Simulation summary

Crystal & Theory & Conventional cell volume (hexagonal axes, 30 atoms) [Å³] \\
\hline
dolomite (C2CaMgO6) & PET-OMAD-S (machine-learned potential) & 318.8 \\